Computed values

crystal, space group, method, remark, result
monoclinic Ba2SnSbAs, P21/m, HSE06+SOC, -, undoped electrical conductivity over relaxation time at 300 K 0.0064 ×10¹⁸ per Ω m s; undoped electrical conductivity over relaxation time at 600 K 0.25 ×10¹⁸ per Ω m s; undoped electrical conductivity over relaxation time at 900 K 1.1 ×10¹⁸ per Ω m s
orthorhombic CuHg2AlTe4, Pmn21, r²SCAN+SOC, "The undoped crystal's own electrons and holes change the coefficient by 10 μV/K or more up to 10¹⁸ per cm³ at 600 K and up to 10¹⁹ at 900 K, and the second set's often at heavier doping and lower temperature too. Those values, of which some even have their sign reversed, hang on the gap, and on giving electrons and holes the same relaxation time. r2SCAN usually makes a gap too narrow. HSE06 gives these bands a gap of 0.80 eV", intrinsic electrical conductivity in the a direction divided by the relaxation time at 900 K 0.38 ×10¹⁸ per Ω m s; intrinsic b-axis conductivity normalised by the relaxation time τ at 600 K 0.070 ×10¹⁸ per Ω m s; intrinsic b-axis conductivity normalised by the relaxation time τ at 900 K 0.38 ×10¹⁸ per Ω m s
monoclinic Ag3BiCd2O6, C2/m, HSE06+SOC, -, undoped electrical conductivity over relaxation time at 600 K 0.0076 ×10¹⁸ per Ω m s; undoped electrical conductivity over relaxation time at 900 K 0.15 ×10¹⁸ per Ω m s
orthorhombic Sr5As4, Cmce, HSE06+SOC, -, undoped electrical conductivity over relaxation time at 600 K 0.00067 ×10¹⁸ per Ω m s; undoped electrical conductivity over relaxation time at 900 K 0.029 ×10¹⁸ per Ω m s
trigonal Sc2Te3, P-31c, r²SCAN+SOC, "The undoped crystal's own electrons and holes change the coefficient by 10 μV/K or more up to 10¹⁸ per cm³ at 300 K, up to 10¹⁹ at 600 K and up to 10²⁰ at 900 K, and the second set's often at heavier doping and lower temperature too. Those values hang on the gap, and on giving electrons and holes the same relaxation time. r2SCAN usually makes a gap too narrow. HSE06 gives these bands a gap of 0.54 eV", undoped electrical conductivity over relaxation time at 300 K 0.082 ×10¹⁸ per Ω m s; undoped electrical conductivity over relaxation time at 600 K 1.3 ×10¹⁸ per Ω m s; undoped electrical conductivity over relaxation time at 900 K 3.9 ×10¹⁸ per Ω m s
La2Ti2O5S2, I4/mmm, HSE06+SOC, -, intrinsic electrical conductivity in the a direction divided by the relaxation time at 900 K 5.2e-05 ×10¹⁸ per Ω m s
Ga2GeS, I-42d, r²SCAN+SOC, "The undoped crystal's own electrons and holes change the coefficient by 10 μV/K or more up to 10¹⁸ per cm³ at 900 K, and the second set's often at heavier doping and lower temperature too. Those values hang on the gap, and on giving electrons and holes the same relaxation time. r2SCAN usually makes a gap too narrow. HSE06 gives these bands a gap of 1.54 eV", intrinsic electrical conductivity in the a direction divided by the relaxation time at 900 K 0.0066 ×10¹⁸ per Ω m s; σcc/τ at zero doping and T = 900 K 0.0073 ×10¹⁸ per Ω m s
monoclinic Tl2PbZrSe4, C2/c, r²SCAN+SOC, "The undoped crystal's own electrons and holes change the coefficient by 10 μV/K or more up to 10¹⁸ per cm³ at 900 K, and the second set's often at heavier doping and lower temperature too. Those values hang on the gap, and on giving electrons and holes the same relaxation time. r2SCAN usually makes a gap too narrow. HSE06 gives these bands a gap of 0.82 eV", intrinsic σ/τ along the most conductive axis at 300 K 5.5e-06 ×10¹⁸ per Ω m s; intrinsic σ/τ along the most conductive axis at 600 K 0.0074 ×10¹⁸ per Ω m s; intrinsic σ/τ along the most conductive axis at 900 K 0.11 ×10¹⁸ per Ω m s; undoped conductivity-to-relaxation-time ratio in the second most conductive principal direction at 300 K 3.2e-06 ×10¹⁸ per Ω m s; undoped conductivity-to-relaxation-time ratio in the second most conductive principal direction at 600 K 0.0042 ×10¹⁸ per Ω m s; undoped conductivity-to-relaxation-time ratio in the second most conductive principal direction at 900 K 0.059 ×10¹⁸ per Ω m s